Compound	Space group	Method	Mean Bader basin volume (Fe) [Å³]	Mean Bader basin volume (Rh) [Å³]	Mean Bader basin volume (Pt) [Å³]
FeRh4Pt5	Pmmm	r2SCAN	10.0	13.6	16.0